First-principles data

formula	symmetry	method	result
BaPtSi	P213	DFT-r2SCAN	rms group velocity of electrons at the Fermi energy 5.34 10⁵ m/s; plasma frequency along the a axis 2.49 eV; intraband plasma frequency for b-axis polarisation 2.49 eV; plasma energy along the c direction 2.49 eV
Y4RuGe8	P-1	DFT-r2SCAN	rms group velocity of electrons at the Fermi energy 2.92 10⁵ m/s; intermediate-to-minimum plasma frequency ratio 1.1
Bi2O2(BO3)	Cmc2_1	DFT-r2SCAN	rms group velocity of electrons at the Fermi energy 2.91 10⁵ m/s; plasma frequency along the a axis 1.95 eV; intraband plasma frequency for b-axis polarisation 2.98 eV; plasma energy along the c direction 1.23 eV
NaTc3As2	C2/m	DFT-r2SCAN	rms group velocity of electrons at the Fermi energy 4.02 10⁵ m/s; plasma frequency along the a axis 3.26 eV; intraband plasma frequency for b-axis polarisation 4.37 eV; plasma energy along the c direction 1.68 eV